Calculations on ZnAuCaSr (space group Amm2) with DFT (r2SCAN) yield a daylight transmittance of a 10 nm film of 52 %, a bandwidth of hyperbolic dispersion of 0.00 eV and an average interband ε₂ between 800 and 2500 nm of 34.

Calculations on Ni2SrSi (space group P63/mmc) with DFT (r2SCAN) yield a daylight transmittance of a 10 nm film of 37 %, a bandwidth of hyperbolic dispersion of 0.95 eV and an average interband ε₂ between 800 and 2500 nm of 6.9.

Calculations on InSr4S5 (space group I4) with r²SCAN+rVV10 yield a daylight transmittance of a 10 nm film of 79 %, a bandwidth of hyperbolic dispersion of 0.72 eV and an average interband ε₂ between 800 and 2500 nm of 0.00.

Calculations on AgPtSr2 (space group Amm2) with DFT (r2SCAN) yield a daylight transmittance of a 10 nm film of 40 %, a bandwidth of hyperbolic dispersion of 0.00 eV and an average interband ε₂ between 800 and 2500 nm of 11.

With DFT (r2SCAN), we obtain for Y8P3SeS4 (space group R-3m) a daylight transmittance of a 10 nm film of 87 %, a bandwidth of hyperbolic dispersion of 0.00 eV and an average interband ε₂ between 800 and 2500 nm of 9.8.

With DFT (r2SCAN), we obtain for ordered Sr0.5Ca0.5 (space group P4/mmm) a daylight transmittance of a 10 nm film of 66 %, a bandwidth of hyperbolic dispersion of 0.00 eV and an average interband ε₂ between 800 and 2500 nm of 19.

Calculations on NiCsS (space group C2/m) with r²SCAN+rVV10 yield a daylight transmittance of a 10 nm film of 76 %, a bandwidth of hyperbolic dispersion of 0.95 eV and an average interband ε₂ between 800 and 2500 nm of 3.0.

With r²SCAN+rVV10, we obtain for SnInAg2Te4 (space group I-42m) a daylight transmittance of a 10 nm film of 59 %, a bandwidth of hyperbolic dispersion of 0.26 eV and an average interband ε₂ between 800 and 2500 nm of 4.8.